[r²SCAN] SnCuMg (space group #189): energy above the convex hull = 110 meV/atom, energy of cohesion = 3.03 eV atom⁻¹, DOS(EF) = 0.28 per eV per atom, Sommerfeld constant without mass enhancement = 2.01 mJ/(mol K²), calculated density = 6.16 g/cm^3, E_form (SOC) = -0.078 eV atom⁻¹